{"compound": "monolayer SnS2 on Y(10-10)", "method": "r2SCAN+rVV10 with HSE06 band edges", "remark": "the sheet didn't stay whole; this method failed a lab check: a barrier's change between two contacts, against spectra", "Schottky barrier to the conduction band [eV]": 0.118, "Schottky barrier to the valence band [eV]": 2.35}
{"compound": "TiN(001) deposited on LaGaO3(120)", "method": "r2SCAN+rVV10 with HSE06 band edges", "Schottky barrier to the conduction band [eV]": 1.42}
{"compound": "1L-WSe2 supported on RuAl(110)", "method": "r2SCAN+rVV10 with HSE06 band edges", "remark": "this method failed a lab check: a barrier's change between two contacts, against spectra", "Schottky barrier to the conduction band [eV]": 0.849, "Schottky barrier to the valence band [eV]": 0.90}
{"compound": "Pm-3m LaSn3(110) on P-4m2 InGaP2(100) [zincblende (110)]", "method": "r2SCAN+rVV10 with HSE06 band edges", "remark": "this method failed a lab check: a barrier's change between two metals on one substrate", "Schottky barrier to the conduction band [eV]": 1.02, "Schottky barrier to the valence band [eV]": 0.76}
{"compound": "MoB/InAlAs2(001)", "method": "r2SCAN with HSE06 band edges", "remark": "this method failed its lab check", "Schottky barrier to the conduction band [eV]": 0.62, "Schottky barrier to the valence band [eV]": 0.74}
{"compound": "Sb on Si(111)", "method": "r2SCAN with HSE06 band edges", "Schottky barrier to the conduction band [eV]": 0.35, "Schottky barrier to the valence band [eV]": 0.77, "measured": "Sb on Si: Schottky barrier for electrons = 0.3 eV (100 to 200 K, n-type, polycrystalline contact, (111) and (100) faces, C-V), Schottky barrier for holes = 0.73 eV (p-type, polycrystalline contact)"}
{"compound": "V on GaAs(001)", "method": "r2SCAN with HSE06 band edges", "remark": "this method failed a lab check: a barrier's change between two contacts on one III–V crystal; this method failed a lab check: a barrier's change between two nitrides or other such compounds on Si or Ge", "Schottky barrier to the conduction band [eV]": 0.76, "Schottky barrier to the valence band [eV]": 0.47, "measured": "V on GaAs: Schottky barrier for electrons = 0.8 eV (film, 1e+16 carriers per cm³, MOCVD-grown GaAs, metal deposited in UHV, I-V)"}
{"compound": "α-FeSi2/Ge(001)", "method": "r2SCAN with HSE06 band edges", "Schottky barrier to the conduction band [eV]": 0.559, "Schottky barrier to the valence band [eV]": 0.0941}
{"compound": "CaAu5/BeTe(001)", "method": "r2SCAN with HSE06 band edges", "remark": "this method failed its lab check", "Schottky barrier to the conduction band [eV]": 1.66, "Schottky barrier to the valence band [eV]": 0.75}
{"compound": "Ti2Ga/Ge(001)", "method": "r2SCAN with HSE06 band edges", "remark": "this method failed its lab check", "Schottky barrier to the conduction band [eV]": 0.44, "Schottky barrier to the valence band [eV]": 0.21}
{"compound": "cubic perovskite KTaO3(110) with an orthorhombic PdSi(111) overlayer", "method": "r2SCAN+rVV10 with HSE06 band edges", "remark": "this method failed a lab check: a barrier's change between two metals on one substrate", "Schottky barrier to the conduction band [eV]": -0.252, "Schottky barrier to the valence band [eV]": 3.68}
{"compound": "Fm-3m NdS(100) on C2/c Y2SiO5(10-1)", "method": "r2SCAN+rVV10 with HSE06 band edges", "remark": "this method failed a lab check: a barrier's change between two metals on one substrate; 4f levels left out", "Schottky barrier to the conduction band [eV]": 1.47, "Schottky barrier to the valence band [eV]": 5.09}
{"compound": "YGa2/β-Ga2O3(001)", "method": "r2SCAN with HSE06 band edges", "remark": "this method failed its lab check", "Schottky barrier to the conduction band [eV]": 0.16, "Schottky barrier to the valence band [eV]": 4.03}
{"compound": "V3Si on AlGaAs2(001)", "method": "r2SCAN with HSE06 band edges", "remark": "this method failed a lab check: a barrier's change between two contacts on one III–V crystal; this method failed a lab check: a barrier's change between two nitrides or other such compounds on Si or Ge", "Schottky barrier to the conduction band [eV]": 1.05, "Schottky barrier to the valence band [eV]": 0.69}
{"compound": "NiAs/ZnTe(001)", "method": "r2SCAN with HSE06 band edges", "remark": "this method failed a lab check: a barrier's change between two contacts on one III–V crystal; this method failed a lab check: a barrier's change between two nitrides or other such compounds on Si or Ge", "Schottky barrier to the conduction band [eV]": 1.31, "Schottky barrier to the valence band [eV]": 0.64}
{"compound": "amorphous GeO2/InP heterojunction", "method": "r2SCAN with hybrid band edges", "remark": "a learned potential made the glass; this method failed its lab check", "electron injection barrier [eV]": 1.471, "hole injection barrier [eV]": 3.845}